Calculated properties

DFT-r2SCAN predicts that Zr₂TaB₆ [#191] has a free-carrier plasma energy without interband screening of 6.85 eV, a position of the lowest plasmon resonance of 21.67 eV, a Q_LSP (−ε′/ε″) at 633 nm of 0.04, a solar-weighted absorptance of an optically thick sample of 39 %, a luminous transmittance T_lum for a 10 nm thin film of 30 % and a spectral width of the hyperbolic regime of 0.00 eV.

r²SCAN+SOC predicts that Ag₂NiCr₃Se₈ [#166] has a spin magnetisation of 0.33 T.

PET-OMat-S (machine-learned potential) predicts that Rh₂CuTi₃ [#65] (keeping the Rh₂CuAl₃ lattice) has a min. optical phonon freq. at Γ (imag. as negative) of -87.41 1/cm.

DFT-r2SCAN predicts that MgCrZn₄ [#216] has a DOS at the Fermi level of 0.19 per eV per atom.